Simulation summary

| Crystal | Symmetry | Functional | Calculated minimum direct band gap [eV] |
|---|---|---|---|
| YNa2AgCl6 | R3 | PBEsol | 3.711 |